At the r²SCAN level, WB₂C₂ in P-6m2, No. 187 shows a K0 of 331 GPa. According to r²SCAN, TbRhIn5 in P4/mmm has a product of resistivity and electron mean free path along the least favourable axis of 28.4 ×10⁻¹⁶ Ω m². According to the study of a defect (r²SCAN, against HSE06's band edges), substitutional Li on the Be site in Be₄Mg₃Te₇ in P3m1, No. 156 has a mid-gap defect formation energy in the most favourable chemical-potential limit of -1.65 eV. At the r²SCAN+rVV10 with HSE06 band edges level, a Se-site vacancy in Tc₃Se₄I in P2₁/c, No. 14 (site 4e at 0.3 0.6 0.26) shows a (+/0) CTL above the VBM of 0.29 eV and a (+/0) CTL below the CBM of 1.16 eV. At the r²SCAN level, ordered K₀.₅Na₀.₅C in Pnma, No. 62 shows a me* of 1.70 m_0. According to r²SCAN, CuAuSn3 in P-1 has a Fermi-level density of states of 0.41 per eV per atom. According to r²SCAN+rVV10, polar orthorhombic hafnia-type HfO₂(110) covered by K(110) has an interlayer distance at the interface of 2.10 Å. According to r²SCAN, SnZnO₂ in C2/m, No. 12 has an average Bader charge of Zn of 1.30 e, an average Bader charge of Sn of 1.31 e and an average Bader charge of O of -1.30 e. According to r²SCAN, Sc2Rh5BeB2 in P4/mbm has an unscreened Drude plasma energy of 3.29 eV, a smallest principal value of unscreened ħω_p of 3.05 eV, a position of the lowest plasmon resonance of 9.30 eV, a solar absorptance of an opaque sample of 48 %, a visible light transmittance of a 10 nm film of 24 % and a bandwidth of hyperbolic dispersion of 0.00 eV. At the r²SCAN level, ZrV2P in Cmcm shows an imaginary part of the interband dielectric function at 3 eV of 18 and an imaginary part of the interband dielectric function at 5 eV of 9.3. At the r²SCAN level, Cs3Pb2F9 in P-3m1 shows a DOS at the Fermi level (SOC included) of 0.02 per eV per atom. According to r²SCAN, TaVTi4Ga2 in I4/mmm (+2% biaxial strain in the (001) plane) has an atomic volume of 16.2 Å^3/atom.